BaCoGa (P2_1/m) was studied in r2SCAN+rVV10, where its E_hull equals 167 meV/atom, its E_coh equals 3.58 eV/atom, its total DOS at the Fermi energy equals 0.47 per eV per atom, its unenhanced Sommerfeld coefficient γ equals 3.33 mJ/(mol K²) and its calculated density equals 5.04 g cm⁻³.